crystal, symmetry, system, theory, remark, result
Sr2GeF8, C2/m, electrons, HSE06+SOC, -, Seebeck coefficient S at room temperature and doping concentration 1e+18 cm⁻³ -439 μV K⁻¹; Seebeck coefficient S at room temperature and doping concentration 1e+19 cm⁻³ -246 μV K⁻¹; Seebeck coefficient S at room temperature and doping concentration 1e+20 cm⁻³ -87 μV K⁻¹; Seebeck coefficient S at room temperature and doping concentration 1e+21 cm⁻³ -21 μV K⁻¹
cubic InCuSn, "F-43m, no. 216", -, DFT (r2SCAN), -, calculated density 7.702 g/cm3; average nearest-neighbor distance 2.750 Å; cell parameter a 6.351 Å; average of the 8 shortest interatomic distances from the Cu site 2.750 Å
orthorhombic Cu3TiTe2Se2, "Cmm2, no. 35", -, DFT (r2SCAN), -, per-atom electron population of the occupied Te(5p) states 4.4; centroid of the occupied Te 5p PDOS (E_F = 0) -2.57 eV; per-atom electron population of the occupied Se(4p) states 4.7; centroid of the occupied Se 4p PDOS (E_F = 0) -3.01 eV
orthorhombic LaPd6Au5, "Immm, no. 71", -, DFT (r2SCAN), -, plasma energy 3.85 eV; root-mean-square Fermi velocity 6.43 ×10⁵ m/s; ρ_0λ product 22.5 ×10⁻¹⁶ Ω m²; minimum plasma frequency 3.44 eV; largest principal value of ω_p 4.34 eV; resistivity–mean free path product along the best axis 18.1 ×10⁻¹⁶ Ω m²
kesterite Cu2BeSnSe4, -, at 300 K, DFT (r2SCAN), -, a-axis phonon thermal conductivity κ_ph 6.2 W/m-K; lattice thermal conductivity κ_l in the b direction 6.2 W/m-K; phonon thermal conductivity parallel to c 6.4 W/m-K
La3Cr2AmV2O12, P2, -, r²SCAN+U, -, atomic volume 12 Å³/atom
orthorhombic Ti3Sn2O10, "Cmm2, no. 35", conduction-band electrons, HSE06+SOC, -, Seebeck coefficient S at T = 900 K and doping concentration 1e+18 cm⁻³ -666 μV K⁻¹; Seebeck coefficient S at T = 900 K and doping concentration 1e+19 cm⁻³ -468 μV K⁻¹; Seebeck coefficient S at T = 900 K and doping concentration 1e+20 cm⁻³ -276 μV K⁻¹; Seebeck coefficient S at T = 900 K and doping concentration 1e+21 cm⁻³ -122 μV K⁻¹
monoclinic B4N4Se3, "P2, no. 3", -, DFT (r2SCAN), -, calculated density 3.03 g/cm3; ΔE vs. competing phases 14 meV per atom; E_coh per atom 5.67 eV atom⁻¹
tetragonal YFeRh4Ga2, "P4/mmm, no. 123", "(001) facet, top layer YGa, then 2 Rh", DFT (r2SCAN), -, work function Φ 3.2 eV
NbFe4Ag, F-43m, -, DFT (r2SCAN), -, 400–700 nm absorption cross section per volume of a sphere in water in the small-particle limit 13 μm²/μm³; 700–1350 nm absorption cross section per volume of a sphere in water in the small-particle limit 4.1 μm²/μm³
cubic Cu6ZrWS8, "F-43m, no. 216", -, DFT (r2SCAN), without LO-TO splitting, highest phonon wavenumber at q = 0 (without LO–TO splitting) 439 cm^-1
hexagonal Ti4Au2SiN2, "P6_3/mmc, no. 194", -, DFT (r2SCAN), -, shear modulus G 65 GPa; elastic modulus 174 GPa
cubic CdO, "Fm-3m, no. 225", "+1.6% biaxial strain in the (001) plane, other dimensions held", PET-OMAD-S (machine-learned potential), -, E_strained − E_unstrained 6.031 meV per atom; direction-averaged in-plane stress σ_ip (positive for tension) 4.502 GPa
rocksalt MgO, -, vacancy–Sc complex (Va_Mg–Sc_Mg), hybrid DFT (HSE06), shallow levels aren't counted, highest stable charge state 2 e; most negative stable charge state -1 e
triclinic Rb4ZnSi2O7, "P-1, no. 2", -, DFT (r2SCAN), -, calculated band gap 3.1 eV
tetragonal Zr2CuSb3, "P-4m2, no. 115", -, DFT-PBEsol, -, calculated density 7.90 g/cm3; ΔE vs. competing phases 69 meV per atom; total density of states (TDOS) at E_F 0.60 per eV per atom
monoclinic NbSb2(001)/hexagonal GaN(11-20) interface, -, -, r²SCAN+rVV10, -, closest atomic contact across the interface 2.03 Å; interfacial dipole energy -0.68 eV
PtPbSbO6, P312, -, MACE-MPA-0 (machine-learned potential), -, bulk modulus K 64 GPa
monoclinic Na2PuO2Cl4, "C2/m, no. 12", -, DFT (r2SCAN), -, ΔE_hull 33 meV per atom; E_coh per atom 3.94 eV atom⁻¹; calculated density 3.68 g/cm3; SOC-corrected formation energy -2.162 eV atom⁻¹
YAu2Al2, P4/nmm, -, DFT (r2SCAN), -, width of the hyperbolic frequency range 0.00 eV; interband ε_2 averaged over 800–2500 nm 28
trigonal Ba3U2SnS9, "P-3m1, no. 164", -, r²SCAN+rVV10, -, NN U–S separation 2.56 Å; NN Sn–S separation 2.58 Å; NN Ba–S separation 3.59 Å
orthorhombic Ca3Y3Ge4, "Amm2, no. 38", -, DFT (r2SCAN), -, plasma energy 1.61 eV; root-mean-square Fermi velocity 2.38 ×10⁵ m/s; ρ_0λ product 47.9 ×10⁻¹⁶ Ω m²; minimum plasma frequency 1.03 eV; largest principal value of ω_p 1.98 eV; resistivity–mean free path product along the best axis 32.0 ×10⁻¹⁶ Ω m²
orthorhombic NiPt4Ga, "Cmmm, no. 65", -, DFT (r2SCAN), -, magnetization 0.19 T; spin polarization ratio at the Fermi level -25 %
Ba2Zn3Ga2, C2/m, -, DFT (r2SCAN), -, Fermi-level DOS projected onto Ba 5d orbitals (per eV per Ba atom) 0.90; Fermi-level DOS projected onto Zn 3d orbitals (per eV per Zn atom) 0.010; Fermi-level DOS projected onto Ga 4s orbitals (per eV per Ga atom) 0.038; Fermi-level DOS projected onto Ga 4p orbitals (per eV per Ga atom) 0.76